formula  symmetry  functional  result
CdHg3Te4  I-42m  r²SCAN+rVV10  conventional cell volume 555.5 Å³; number of formula units Z 2; volume per atom 34.72 Å³
O3 Sn2 Zn1  Cmm2  LDA  volume of the conventional unit cell (Z = 4) 390.8 Å³; volume per atom 16.28 Å³
RhPdH3  R3m  PBEsol  volume of the conventional unit cell (hexagonal axes) 115.0 Å³; number of formula units Z 3
W3Si5Ge  C2  SevenNet-0 (machine-learned potential)  volume of the conventional unit cell 251.7 Å³; number of atoms in the cell 18
Ta1 W4  I4/m  SG4  volume of the unit cell (10 atoms) 160.8 Å³; volume per atom 16.08 Å³
Ba1 Bi6 K1  Fm-3m  r2SCAN  conventional cell volume 1061 Å³; number of atoms in the cell 32
Ti2FeIn  P4/mmm  r2SCAN  unit cell volume (Z = 1) 65.84 Å³
silver(I) metaphosphate  C2/m  BEEF-vdW  cell volume V 232.5 Å³; number of formula units Z 4
Hf1 Mo4 N6 Zr1  P312  PET-OMAD-S (machine-learned potential)  cell volume 125.1 Å³; number of formula units Z 1
Be1 Li1 N1  P21/c  r2SCAN  unit-cell volume 100.3 Å³; number of formula units Z 4
Ba3MgTiSiO8  Cm  r²SCANh  cell volume V 414.4 Å³; number of formula units Z 2
cubic BaZrO3  Pm-3m  PBEsol  cell volume (5 atoms) 73.17 Å³
C18H10Cl2O2S2  P-1  HSE06+D3  conventional cell volume (34 atoms) 391.3 Å³
In1 P2 Pd7 Te2  I4/mmm  r2SCAN  volume of the conventional unit cell 444.7 Å³; number of atoms in the cell 24
Cd1 La2 Se4  I-42d  HSE06+D3  cell volume (Z = 4) 691.6 Å³; volume per atom 24.70 Å³
Ba1 In2 S2 Te2  F222  r²SCAN+rVV10  unit-cell volume (Z = 4) 932.4 Å³
Co4 Mg1 Tb1  F-43m  r2SCAN  cell volume 345.4 Å³; number of formula units Z 4
C4 Si3 Sn1  Cm  PBEsol  cell volume V 190.2 Å³; number of atoms in the cell 16
Cu1 Pt1 W1  I4mm  AM05  unit cell volume (6 atoms) 83.48 Å³
Ge1 Li1 Os1 Ta1  F-43m  WC  cell volume 227.6 Å³; number of formula units Z 4
SrCaLa2Pd4As4  C2/m  BEEF-vdW  unit-cell volume 557.1 Å³; number of formula units Z 2; volume per atom 23.21 Å³
RbCl  P63/mmc  r2SCAN  cell volume V 144.6 Å³; number of formula units Z 2; volume per atom 36.14 Å³
Ca1 Cu1 P1  P63/mmc  r²SCAN+rVV10  volume of the unit cell (Z = 2) 108.7 Å³
zinc blende indium monoantimonide  F-43m  PET-OMAD-S (machine-learned potential)  unit cell volume (8 atoms) 276.8 Å³